Simulation summary

## Ni2AlP (P21/c)
DFT (r2SCAN) results
cell volume: 195.2 Å³
number of atoms in the cell: 16

## cubic BaTiPb₂O₆ (F4̄3m)
DFT-PBEsol results
unit cell volume (40 atoms): 549.0 Å³
volume per atom: 13.73 Å³

## SrSnSi (C2/m)
DFT (r2SCAN) results
cell volume (12 atoms): 346.8 Å³
volume per atom: 28.90 Å³

## monoclinic Zn₂Sn₃O₈ (C2/m)
DFT (r2SCAN) results
volume of the conventional unit cell: 321.4 Å³
number of formula units Z: 2
volume per atom: 12.36 Å³

## Cu4Al4S4TeSe3 (Pm)
PET-MAD-S 1.6 (machine-learned potential) results
cell volume: 329.1 Å³
number of formula units Z: 1

## CsRb4 (C2/m)
PET-OMAD-S (machine-learned potential) results
cell volume: 891.3 Å³
number of atoms in the cell: 10

## HfRu2Te6 (Pnnm)
r2SCAN+rVV10 results
unit cell volume: 450.7 Å³
number of formula units Z: 2

## orthorhombic SrCu₃Ga (Imma)
DFT (r2SCAN) results
volume of the conventional unit cell: 378.6 Å³
number of atoms in the cell: 20

## TaNb2Au6Ga3 (Cmmm)
hybrid DFT (HSE06) results
cell volume V (Z = 2): 408.9 Å³

## Zn3ZrO5 (Pc)
DFT (r2SCAN) results
conventional cell volume (Z = 2): 224.8 Å³
volume per atom: 12.49 Å³

## cubic Re₃Si₄Te₃ (Im3̄m)
r2SCAN+rVV10 results
volume of the unit cell (40 atoms): 724.8 Å³

## tetragonal Ti₂CoCu (P4/mmm)
DFT-PBEsol results
cell volume (4 atoms): 53.27 Å³